Calculated properties

With r2SCAN+rVV10, we obtain for the (100) surface plane of tellurium tetrafluoride (TeF4) [P2_12_12_1, orthorhombic] (top layer F, then F (out of TeF), F, Te (out of TeF), F and F, from the bulk band edges) a conduction band minimum below the vacuum level of 4.24 eV. Calculations on the junction between In0.125Al0.1875Ga0.6875As and GaAs0.75P0.25 on a (001) GaAs0.75P0.25 substrate with HSE06 + SOC yield a band offset CBM(GaAs0.75P0.25) − CBM(In0.125Al0.1875Ga0.6875As) of 0.117 eV, a band offset VBM(In0.125Al0.1875Ga0.6875As) − VBM(GaAs0.75P0.25) of 0.097 eV, a calculated E_g(In0.125Al0.1875Ga0.6875As) of 1.422 eV and a calculated E_g(GaAs0.75P0.25) of 1.636 eV. With BLYP, we obtain for 1T-platinum disulfide (remark: it relaxed far from the starting structure; the highest of several in any direction) a wavenumber of the LO mode at the zone centre of 303 cm-1. Calculations on Fe1 La2 Te4 [P-1, triclinic] with r2SCAN+rVV10 yield a volumetric mass density of 6.62 g/cm3, a decomposition energy ΔE_d (compound minus competing phases) of 139 meV atom⁻¹, a cohesive energy of the solid of 4.61 eV atom⁻¹ and an electronic density of states at the Fermi level N(E_F) of 0.03 per eV per atom.